1. cubic MoWNbTa (P4̄3m): DFT (r2SCAN) unit-cell volume 267.6 Å³, number of formula units Z 4, volume per atom 16.72 Å³
2. rhombohedral PbInAlMgO₆ (R3): r²SCAN+rVV10 cell volume V (hexagonal axes) 338.9 Å³, number of formula units Z 3
3. hexagonal InNi₂: DFT (PBEsol) unit cell volume 80.68 Å³, number of atoms in the cell 6
4. monoclinic Zn₃Ag₆AuCd₂ (C2/m): PET-OMat-S (machine-learned potential) unit cell volume 423.8 Å³, number of atoms in the cell 24
5. titanite-type CaSi2O5 (C2/c): B3LYP cell volume 328.0 Å³, number of formula units Z 4
6. trigonal Pt₂Rh (P3̄m1): optB86b-vdW unit-cell volume 44.58 Å³, number of formula units Z 1
7. CaHgCl4 (P21/c): r²SCAN+rVV10 volume of the unit cell 325.6 Å³, number of atoms in the cell 12
8. monoclinic ZnBe₂MgSe₃S (Cm): DFT (r2SCAN) unit cell volume (16 atoms) 317.8 Å³, volume per atom 19.86 Å³
9. Au7Ag6 (R-3m): DFT (PBEsol) cell volume V (hexagonal axes) 701.0 Å³, number of formula units Z 3, volume per atom 17.97 Å³
10. HfSn2S4Se2 (P-3m1): r²SCAN+D3(BJ) unit cell volume 214.3 Å³, number of atoms in the cell 9
11. tetragonal RhLiGe (P4/nmm): DFT (r2SCAN) conventional cell volume 100.1 Å³, number of atoms in the cell 6
12. monoclinic Ta₂CoZn₂O₈ (C2/c): DFT (r2SCAN) unit cell volume 580.8 Å³, number of formula units Z 4, volume per atom 11.17 Å³
13. monoclinic PtCuNi₂Co (C2): EAM (force field) unit-cell volume (Z = 4) 230.2 Å³
14. monoclinic NbTaHf₄C₆ (C2/m): DFT (PBEsol) cell volume 282.4 Å³, number of formula units Z 2
15. monoclinic SrTlCs₂Br₅ (P2₁): DFT (r2SCAN) volume of the conventional unit cell (Z = 2) 785.3 Å³
16. cubic Xe (Fm3̄m): r²SCAN+D3(BJ) unit cell volume 245.0 Å³, number of atoms in the cell 4
17. tetragonal BiSc₂O (P4/nmm): DFT (r2SCAN) volume of the unit cell 149.9 Å³, number of atoms in the cell 8, volume per atom 18.74 Å³
18. hexagonal Al₅Mo (P6₃22): DFT (r2SCAN) conventional cell volume 181.2 Å³, number of formula units Z 2, volume per atom 15.10 Å³
19. tetragonal Bi₂Se₂Te (I4/mmm): DFT (r2SCAN) unit cell volume (10 atoms) 307.0 Å³
20. tetragonal Ga₂Be₁₁Pd₁₃ (P4/mmm): DFT (r2SCAN) volume of the conventional unit cell 302.6 Å³, number of formula units Z 1, volume per atom 11.64 Å³
21. rhombohedral Zn₂Cu₃O₅ (R3̄m): DFT (PBE) volume of the unit cell (hexagonal axes) 295.5 Å³, number of atoms in the cell 30
22. triclinic SrMo₂O₁₁Se₂ (P1̄): r²SCAN+rVV10 cell volume V (32 atoms) 463.7 Å³
23. tetragonal Sn₃CdBa (I4mm): DFT (r2SCAN) cell volume V (Z = 2) 309.9 Å³
24. hexagonal Fe₃Mo₂Si (P6₃/mmc): OFR2 cell volume (Z = 2) 146.3 Å³, volume per atom 12.19 Å³
25. spinel Co₂MgO₄: DFT (r2SCAN) unit-cell volume 527.5 Å³, number of atoms in the cell 56
26. tetragonal Cs₃HF₂ (I4/mmm): r²SCAN+rVV10 volume of the unit cell (12 atoms) 328.1 Å³
27. La2LuAlO6 (R3): MACE-MPA-0 (machine-learned potential) volume of the unit cell (hexagonal axes, Z = 3) 420.8 Å³
28. ZrV2S4 (Cm): DFT (PBEsol) unit cell volume (Z = 2) 232.3 Å³, volume per atom 16.59 Å³
29. Ag3BiSe4 (Amm2): DFT (PBEsol) unit cell volume 404.9 Å³, number of formula units Z 2, volume per atom 25.31 Å³
30. CuAlGeSe4 (I-4): DFT (PBEsol) cell volume V (14 atoms) 318.0 Å³, volume per atom 22.72 Å³
31. SnTi2O (Cmmm): DFT (r2SCAN) cell volume (8 atoms) 125.8 Å³
32. LaYInZn (F-43m): mBEEF unit-cell volume (Z = 4) 432.5 Å³